Crystal, Space group, Method, Result
C10H9NO5S, No. 2, r2SCAN+rVV10, "electrons per atom (filled shells, N 2p) 3.7; band centre from the valence band top (filled shells, N 2p) -5.06 eV; electrons per atom (filled shells, S 3p) 1.7; band centre from the valence band top (filled shells, S 3p) -7.11 eV"
CaNi2(VO)2(PO4)4, No. 26, r2SCAN+U, "electrons per atom (filled shells, Ni 3d) 8.2; band centre from the valence band top (filled shells, Ni 3d) -2.81 eV; electrons per atom (filled shells, V 3d) 2.8; band centre from the valence band top (filled shells, V 3d) -4.54 eV; electrons per atom (filled shells, P 3p) 1.0; band centre from the valence band top (filled shells, P 3p) -5.67 eV"
Y3ZnAl3Ge2, No. 189, r2SCAN meta-GGA, "electrons per atom (filled shells, Y 4d) 2.3; band centre from the Fermi level (filled shells, Y 4d) -2.55 eV; electrons per atom (filled shells, Zn 3d) 9.9; band centre from the Fermi level (filled shells, Zn 3d) -8.16 eV; electrons per atom (filled shells, Al 3p) 2.3; band centre from the Fermi level (filled shells, Al 3p) -3.53 eV"
Ce4Pa3UN8, No. 166, r2SCAN meta-GGA, "electrons per atom (filled shells, Ce 5d) 1.8; band centre from the Fermi level (filled shells, Ce 5d) -2.44 eV; electrons per atom (filled shells, Ce 4f) 1.1; band centre from the Fermi level (filled shells, Ce 4f) -0.72 eV; electrons per atom (filled shells, Pa 6d) 2.0; band centre from the Fermi level (filled shells, Pa 6d) -3.58 eV"
Mg2CoGe2, No. 12, r2SCAN meta-GGA, "electrons per atom (filled shells, Co 3d) 8.1; band centre from the Fermi level (filled shells, Co 3d) -1.83 eV; electrons per atom (filled shells, Ge 4s) 1.6; band centre from the Fermi level (filled shells, Ge 4s) -9.02 eV; electrons per atom (filled shells, Ge 4p) 3.6; band centre from the Fermi level (filled shells, Ge 4p) -3.41 eV"
Mn12P5, No. 87, r2SCAN meta-GGA, "electrons per atom (filled shells, Mn 3d) 5.8; band centre from the Fermi level (filled shells, Mn 3d) -2.62 eV; electrons per atom (filled shells, P 3p) 4.0; band centre from the Fermi level (filled shells, P 3p) -5.40 eV"
Ti2Zn2C, No. 166, r2SCAN meta-GGA, "electrons per atom (filled shells, Ti 3d) 2.9; band centre from the Fermi level (filled shells, Ti 3d) -2.35 eV; electrons per atom (filled shells, Zn 3d) 10; band centre from the Fermi level (filled shells, Zn 3d) -7.52 eV; electrons per atom (filled shells, C 2p) 3.3; band centre from the Fermi level (filled shells, C 2p) -3.69 eV"
RbBiZn2Br8, No. 148, r2SCAN+rVV10, "electrons per atom (filled shells, Rb 4p) 6.0; band centre from the valence band top (filled shells, Rb 4p) -9.63 eV; electrons per atom (filled shells, Bi 6s) 2.0; band centre from the valence band top (filled shells, Bi 6s) -9.93 eV; electrons per atom (filled shells, Bi 6p) 2.0; electrons per atom (filled shells, Zn 3d) 10"
CsBeAsO4, No. 33, r2SCAN meta-GGA, "electrons per atom (filled shells, O 2p) 5.0; band centre from the valence band top (filled shells, O 2p) -2.13 eV"
NbMn2B4, No. 71, r2SCAN meta-GGA, "electrons per atom (filled shells, Nb 4d) 4.1; band centre from the Fermi level (filled shells, Nb 4d) -4.51 eV; electrons per atom (filled shells, Mn 3d) 5.7; band centre from the Fermi level (filled shells, Mn 3d) -2.74 eV; electrons per atom (filled shells, B 2p) 2.6; band centre from the Fermi level (filled shells, B 2p) -5.42 eV"
stillwellite-type BaBAsO5, -, r2SCAN meta-GGA, "electrons per atom (filled shells, As 4p) 1.2; band centre from the valence band top (filled shells, As 4p) -4.90 eV; electrons per atom (filled shells, O 2p) 5.0; band centre from the valence band top (filled shells, O 2p) -2.77 eV"
Y2Pd4CuP3, No. 115, r2SCAN meta-GGA, "electrons per atom (filled shells, P 3p) 3.8; band centre from the Fermi level (filled shells, P 3p) -4.38 eV"
NbCoRuAl, F-43m, r2SCAN meta-GGA, "electrons per atom (filled shells, Al 3p) 2.3; band centre from the Fermi level (filled shells, Al 3p) -3.65 eV"
SrCaYBiO6, No. 16, r2SCAN meta-GGA, "electrons per atom (filled shells, Y 4d) 1.3; band centre from the valence band top (filled shells, Y 4d) -2.05 eV; electrons per atom (filled shells, Bi 6s) 0.9; band centre from the valence band top (filled shells, Bi 6s) -8.05 eV; electrons per atom (filled shells, Bi 6p) 1.1; band centre from the valence band top (filled shells, Bi 6p) -3.51 eV"
Y6Pt2C, No. 14, r2SCAN meta-GGA, "electrons per atom (filled shells, Y 4d) 1.9; band centre from the Fermi level (filled shells, Y 4d) -1.93 eV; electrons per atom (filled shells, Pt 5d) 9.0; band centre from the Fermi level (filled shells, Pt 5d) -3.61 eV; electrons per atom (filled shells, C 2p) 3.4; band centre from the Fermi level (filled shells, C 2p) -2.17 eV"
LiBiZnO4, No. 74, r2SCAN meta-GGA, "electrons per atom (filled shells, Bi 6s) 1.0; band centre from the valence band top (filled shells, Bi 6s) -9.21 eV; electrons per atom (filled shells, Bi 6p) 1.1; band centre from the valence band top (filled shells, Bi 6p) -4.51 eV; electrons per atom (filled shells, Zn 3d) 9.9; band centre from the valence band top (filled shells, Zn 3d) -4.41 eV"
YbCdSn, No. 189, r2SCAN meta-GGA, "electrons per atom (filled shells, Yb 5d) 1.9; band centre from the Fermi level (filled shells, Yb 5d) -3.59 eV; electrons per atom (filled shells, Yb 4f) 13.8; band centre from the Fermi level (filled shells, Yb 4f) -0.40 eV; electrons per atom (filled shells, Cd 4d) 9.9; band centre from the Fermi level (filled shells, Cd 4d) -9.75 eV"
LiInW2O8, C2/c, r2SCAN meta-GGA, "electrons per atom (filled shells, In 5s) 0.5; band centre from the valence band top (filled shells, In 5s) -5.29 eV; electrons per atom (filled shells, In 5p) 0.7; band centre from the valence band top (filled shells, In 5p) -3.79 eV; electrons per atom (filled shells, W 5d) 3.0; band centre from the valence band top (filled shells, W 5d) -3.95 eV"
SrCu2P2, No. 139, r2SCAN meta-GGA, "electrons per atom (filled shells, Cu 3d) 9.7; band centre from the Fermi level (filled shells, Cu 3d) -3.84 eV; electrons per atom (filled shells, P 3p) 4.2; band centre from the Fermi level (filled shells, P 3p) -4.49 eV"
Sr6Sb3P, No. 14, r2SCAN+rVV10, "electrons per atom (filled shells, Sb 5s) 1.8; band centre from the valence band top (filled shells, Sb 5s) -7.78 eV; electrons per atom (filled shells, Sb 5p) 4.9; band centre from the valence band top (filled shells, Sb 5p) -0.87 eV; electrons per atom (filled shells, P 3p) 5.0; band centre from the valence band top (filled shells, P 3p) -1.18 eV"
Pd3SbO8, R-3m, r2SCAN meta-GGA, "electrons per atom (filled shells, O 2p) 4.8; band centre from the Fermi level (filled shells, O 2p) -4.76 eV"
Sc7Hf, No. 71, r2SCAN meta-GGA, "electrons per atom (filled shells, Sc 3d) 1.9; band centre from the Fermi level (filled shells, Sc 3d) -0.95 eV; electrons per atom (filled shells, Hf 5d) 3.0; band centre from the Fermi level (filled shells, Hf 5d) -1.05 eV"
KAg(NO3)4, P21/c, r2SCAN meta-GGA, "electrons per atom (filled shells, O 2p) 4.4; band centre from the valence band top (filled shells, O 2p) -3.12 eV"
Y2MgPd2, No. 127, r2SCAN meta-GGA, "electrons per atom (filled shells, Y 4d) 2.1; band centre from the Fermi level (filled shells, Y 4d) -2.25 eV; electrons per atom (filled shells, Pd 4d) 9.4; band centre from the Fermi level (filled shells, Pd 4d) -3.49 eV"